Computed values

When SrB12H12 in No. 159 is calculated with r²SCAN, the shear modulus μ is 12.2 GPa, the Young modulus is 30.8 GPa, the transverse contraction ratio is 0.26, the D_calc is 1.55 g/cm^3, the bulk modulus of elasticity is 21.7 GPa and the universal anisotropy index A^U is 0.17.